{"formula": "KVBr3", "sg": "R-3c", "xc": "r2SCAN+U+rVV10", "ρ [g/cm^3]": 3.89, "decomposition energy (negative if stable) [meV atom⁻¹]": 56}
{"formula": "RbRuBr6", "sg": "R-3m", "xc": "r2SCAN+rVV10", "ρ [g/cm^3]": 4.49, "atomization energy per atom [eV/atom]": 2.77}
{"formula": "ordered CsSe0.25S0.75", "sg": "Pmm2", "xc": "DFT (r2SCAN)", "ρ [g/cm^3]": 3.29, "decomposition energy (negative if stable) [meV atom⁻¹]": 5, "atomization energy per atom [eV/atom]": 2.89}
{"formula": "ThSnOS2", "sg": "Cmcm", "xc": "r2SCAN+rVV10", "ρ [g/cm^3]": 7.10, "atomization energy per atom [eV/atom]": 5.98}
{"formula": "Cs2SnGeBr6", "sg": "P2_1/m", "xc": "r2SCAN+rVV10", "ρ [g/cm^3]": 4.15, "decomposition energy (negative if stable) [meV atom⁻¹]": 35, "atomization energy per atom [eV/atom]": 3.08}
{"formula": "Sr2Ag2I", "sg": "R-3m", "xc": "r2SCAN+rVV10", "ρ [g/cm^3]": 5.22, "decomposition energy (negative if stable) [meV atom⁻¹]": 12, "atomization energy per atom [eV/atom]": 3.09, "Fermi-level density of states [per eV per atom]": 0.54}
{"formula": "Fr2NaAlI6", "sg": "Fm-3m", "xc": "r2SCAN+rVV10", "ρ [g/cm^3]": 5.15, "decomposition energy (negative if stable) [meV atom⁻¹]": 62}
{"formula": "Rb3Pt4In3", "sg": "Cmmm", "xc": "DFT (r2SCAN)", "ρ [g/cm^3]": 8.08, "decomposition energy (negative if stable) [meV atom⁻¹]": 58, "atomization energy per atom [eV/atom]": 3.57, "Fermi-level density of states [per eV per atom]": 0.28}
{"formula": "NaTi2N3", "sg": "I4/mmm", "xc": "DFT (r2SCAN)", "ρ [g/cm^3]": 3.63, "atomization energy per atom [eV/atom]": 5.61}
{"formula": "Al5AsO9", "sg": "Cmc2_1", "xc": "DFT (r2SCAN)", "ρ [g/cm^3]": 3.45, "decomposition energy (negative if stable) [meV atom⁻¹]": 25, "atomization energy per atom [eV/atom]": 6.04}
{"formula": "BaCaPCl", "sg": "R3m", "xc": "r2SCAN+rVV10", "ρ [g/cm^3]": 3.40, "decomposition energy (negative if stable) [meV atom⁻¹]": 44, "atomization energy per atom [eV/atom]": 4.27}
{"formula": "CoFeVO4", "sg": "Imma", "xc": "r2SCAN+U", "ρ [g/cm^3]": 5.15, "decomposition energy (negative if stable) [meV atom⁻¹]": 9}